Calculations on MoTi<sub>2</sub>Mg (110) (P4/mmm) (d<sub>slab</sub> = 4.5 Å) with DFT-PBEsol yield an E<sub>vac</sub> − E<sub>F</sub> of 4.1 eV. Calculations on the cubic ScPd<sub>3</sub> (110)/tetragonal InGaP<sub>2</sub> (100) [zincblende (110)] interface with r2SCAN+rVV10 yield a shortest distance across the interface of 2.39 Å and an interface dipole potential of -0.43 eV. Calculations on a P-for-N substitution (P<sub>N</sub>) in antiferroelectric KCN (1-in-8 replacement) with DFT-PBEsol yield a theoretical largest spacing between adjacent energy levels near the Fermi level of 3.200 eV and a theoretical energy gap between occupied and unoccupied states of 3.200 eV. Calculations on Au<sub>3</sub>AgNi<sub>2</sub>Cr<sub>2</sub> (Fmmm) (constrained to the Cr<sub>2</sub>Pd<sub>2</sub>AgAu<sub>3</sub> lattice) with r2SCAN+rVV10 yield an electronic density of states near the Fermi level (within about 0.2 eV) of 0.715 states/eV per atom, a spin polarization near the Fermi level of 46.23 % and a highest spin magnetic moment among all atomic sites of 3.820 Bohr magnetons.